We ran DFT (r2SCAN) on hexagonal Zr₄AuInN₂ in P6̄m2 and found that its In 5p orbital occupancy per atom is 2.2, its band center ε_5p − EF of occupied In states is -2.58 eV, its N 2p orbital occupancy per atom is 4.1 and its band center ε_2p − EF of occupied N states is -5.24 eV.

We ran DFT (r2SCAN) on tetragonal Pt₆CuIn in P4/mmm and found that its In 5p orbital occupancy per atom is 2.1 and its band center ε_5p − EF of occupied In states is -4.84 eV.

We ran r²SCAN+rVV10 on triclinic C₂₂H₁₂MnO₈ in P1̄ and found that its O 2p orbital occupancy per atom is 4.6 and its VBM-referenced center of mass of the occupied O 2p partial DOS is -4.93 eV.

We ran DFT (r2SCAN) on LaYPt4Ge4 in P4mm and found that its La 5d orbital occupancy per atom is 2.2, its band center ε_5d − EF of occupied La states is -2.90 eV, its La 4f orbital occupancy per atom is 0.2, its band center ε_4f − EF of occupied La states is -2.26 eV, its Y 4d orbital occupancy per atom is 2.0 and its band center ε_4d − EF of occupied Y states is -2.73 eV.

We ran r²SCAN+U on monoclinic Ce₂AlVO₆ in P2₁/c and found that its Ce 5d orbital occupancy per atom is 1.2, its VBM-referenced center of mass of the occupied Ce 5d partial DOS is -5.08 eV, its Ce 4f orbital occupancy per atom is 1.2, its VBM-referenced center of mass of the occupied Ce 4f partial DOS is -0.46 eV, its Al 3p orbital occupancy per atom is 0.6 and its VBM-referenced center of mass of the occupied Al 3p partial DOS is -6.21 eV.

When tetragonal La₂Au₃Zn₄Ge in P4̄m2 is calculated with DFT (r2SCAN), the Zn 3d orbital occupancy per atom is 10, the band center ε_3d − EF of occupied Zn states is -7.50 eV, the Ge 4s orbital occupancy per atom is 1.6, the band center ε_4s − EF of occupied Ge states is -8.57 eV, the Ge 4p orbital occupancy per atom is 3.5 and the band center ε_4p − EF of occupied Ge states is -3.07 eV.

When monoclinic Tl₂PbCu₂Br₆ in C2/m is calculated with r²SCAN+rVV10, the Tl 6s orbital occupancy per atom is 2.0, the VBM-referenced center of mass of the occupied Tl 6s partial DOS is -4.67 eV, the Tl 6p orbital occupancy per atom is 0.7, the Pb 6s orbital occupancy per atom is 2.0, the VBM-referenced center of mass of the occupied Pb 6s partial DOS is -7.52 eV and the Pb 6p orbital occupancy per atom is 1.4.

We ran DFT (r2SCAN) on monoclinic La₃Pd₄Ga₂ in C2/m and found that its La 5d orbital occupancy per atom is 2.0, its band center ε_5d − EF of occupied La states is -2.30 eV, its La 4f orbital occupancy per atom is 0.2, its band center ε_4f − EF of occupied La states is -2.01 eV, its Pd 4d orbital occupancy per atom is 9.2 and its band center ε_4d − EF of occupied Pd states is -3.21 eV.